DFT results

Q: What does SevenNet-l3i5 (machine-learned potential) give for BHInKO₉P₂ in P1̄, triclinic?
A: The volume of the conventional unit cell is 378.3 Å³, the number of formula units Z is 2 and the volume per atom is 12.61 Å³.

Q: What does PBEsol give for silicon carbide in P6̄m2, hexagonal?
A: The volume of the unit cell (2 atoms) is 18.07 Å³.

Q: What does PBEsol give for InSbSeTe₂ in Imm2, orthorhombic?
A: The cell volume (20 atoms) is 568.5 Å³ and the volume per atom is 28.43 Å³.

Task: estimate the r2SCAN+D3(BJ)-ATM result for CuGeSr in I4₁md, tetragonal.
Answer: unit-cell volume 270.8 Å³, number of atoms in the cell 12 and volume per atom 22.56 Å³

Task: estimate the SevenNet-0 (machine-learned potential) result for Mg₂O₆SbSc in R3, rhombohedral.
Answer: unit cell volume (hexagonal axes, Z = 3) 341.0 Å³ and volume per atom 11.37 Å³

Q: What does LDA give for Hf₂Rh₃Y in P4/mmm, tetragonal?
A: The unit cell volume (6 atoms) is 104.2 Å³ and the volume per atom is 17.36 Å³.

Q: What does PET-OMat-S (machine-learned potential) give for AsGe₂Pd₆ in P6̄2m, hexagonal?
A: The unit cell volume (Z = 1) is 139.6 Å³ and the volume per atom is 15.51 Å³.

Q: What does r²SCAN give for AlCePd₂ in Pnma, orthorhombic?
A: The volume of the conventional unit cell (16 atoms) is 311.7 Å³.

Task: estimate the SevenNet-l3i5 (machine-learned potential) result for rocksalt thallium bromide in Fm3̄m, cubic.
Answer: unit cell volume 308.6 Å³ and number of atoms in the cell 8

Task: estimate the r²SCAN result for BFeGa in Cmmm, orthorhombic.
Answer: unit cell volume (Z = 4) 131.9 Å³

Task: estimate the MACE-MPA-0 (machine-learned potential) result for MoO₈RuW in Cm, monoclinic.
Answer: unit cell volume 307.4 Å³, number of atoms in the cell 22 and volume per atom 13.97 Å³

Task: estimate the rev-vdW-DF2 result for boron phosphide in Fmm2, orthorhombic.
Answer: volume of the conventional unit cell (8 atoms) 130.5 Å³

Q: What does MACE-MPA-0 (machine-learned potential) give for Al₂BaGe₂ in I4/mmm, tetragonal?
A: The volume of the unit cell (10 atoms) is 242.3 Å³ and the volume per atom is 24.23 Å³.

Task: estimate the PET-MAD-S 1.6 (machine-learned potential) result for barium hexafluorogermanate in R3̄, rhombohedral.
Answer: cell volume (hexagonal axes, 24 atoms) 359.6 Å³

Q: What does r²SCAN give for CrO₈RbTiV₂ in Cm, monoclinic?
A: The unit cell volume (Z = 2) is 296.4 Å³ and the volume per atom is 11.40 Å³.

Task: estimate the optB88-vdW result for YAg in Pm-3m.
Answer: unit cell volume 47.99 Å³ and number of formula units Z 1

Task: estimate the SG4 result for ZrRuAuZn in Pmmm.
Answer: volume of the conventional unit cell 63.80 Å³ and number of formula units Z 1

Q: What does MS-B86bl give for InNZr₃ in Pm3̄m, cubic?
A: The unit-cell volume (Z = 1) is 91.59 Å³.

Task: estimate the r²SCAN result for Ge₂MnN₄Zn in P2₁, monoclinic.
Answer: unit cell volume 186.1 Å³ and number of atoms in the cell 16

Task: estimate the PBEsol result for CuInPtTi in F4̄3m, cubic.
Answer: unit cell volume 248.8 Å³ and number of atoms in the cell 16

Q: What does HSE06+D3 give for AgAu₄I₅ in I4̄2m, tetragonal?
A: The cell volume V (Z = 2) is 611.2 Å³.

Q: What does r²SCAN give for BrClHg₂P in C2/m, monoclinic?
A: The unit cell volume is 500.6 Å³, the number of formula units Z is 4 and the volume per atom is 25.03 Å³.

Q: What does PBE give for Bi₂HgSn in R3m, rhombohedral?
A: The unit cell volume (hexagonal axes, 12 atoms) is 481.3 Å³.

Task: estimate the r²SCAN result for Be₁₆C₃N₇ in R3̄m, rhombohedral.
Answer: conventional cell volume (hexagonal axes) 535.9 Å³ and number of formula units Z 3

Task: estimate the r²SCAN result for samarium scandate in Pnma, orthorhombic.
Answer: cell volume (Z = 4) 253.6 Å³ and volume per atom 12.68 Å³

Q: What does r2SCANh give for BCu₁₂Hg₅PS₅Se₁₈Sn₆ in P1, triclinic?
A: The unit cell volume (48 atoms) is 1105 Å³.

Task: estimate the PBE result for platinum.
Answer: volume of the unit cell (4 atoms) 62.57 Å³

Task: estimate the r2SCAN+D3(BJ) result for In₂OTi₆ in P3̄m1, trigonal.
Answer: unit cell volume 142.3 Å³ and number of formula units Z 1

Q: What does r2SCAN+rVV10 give for potassium hexachloroniobate(V) in P312, trigonal?
A: The conventional cell volume (8 atoms) is 264.1 Å³.

Task: estimate the r2SCAN+D3(BJ)-ATM result for α-niobium dioxide in I4₁/a, tetragonal.
Answer: cell volume 1124 Å³ and number of formula units Z 32

Q: What does TPSSh give for SbTlF6 in R-3 (remark: doubtful: it relaxed to a cell whose proportions differ from the given one's by over 8%)?
A: The conventional cell volume (hexagonal axes, 24 atoms) is 534.1 Å³ and the volume per atom is 22.25 Å³.

Task: estimate the PBEsol result for RuTa₄W in P4/mmm, tetragonal.
Answer: volume of the conventional unit cell (6 atoms) 99.07 Å³